Crystal  Space group  System  Method  Sphere-integrated magnetic moment of the topmost copper atoms [μB]
orthorhombic Cu2Ca3O5(011) surface  #71  outermost layer half a layer of O, subsurface Cu, O and Ca  r2SCAN  0.39